Computed values

## AgRbH2I4 [I222]
optB88-vdW results
unit-cell volume: 546.4 Å³
number of formula units Z: 2

## SnAg4 [C2/m]
DFT-LDA results
unit-cell volume (10 atoms): 173.4 Å³

## Mo2SSe3 [P-6m2]
PBE+D3(BJ) results
unit-cell volume: 229.2 Å³
number of atoms in the cell: 12

## Al6CuRh [Fm-3m]
DFT-LDA results
unit-cell volume: 450.9 Å³
number of formula units Z: 4

## ZrHf5S8 [Pm]
r2SCAN meta-GGA results
unit-cell volume: 265.9 Å³
number of formula units Z: 1

## AlScN2 [P3m1]
PW91 results
unit-cell volume: 50.46 Å³
number of atoms in the cell: 4

## In3Pd2Hf3 [P-62m]
DFT (PBEsol) results
unit-cell volume: 156.2 Å³
number of formula units Z: 1

## Cs2GeCl4Br2 [I4/mmm]
HSE06 hybrid DFT results
unit-cell volume: 606.6 Å³
number of atoms in the cell: 18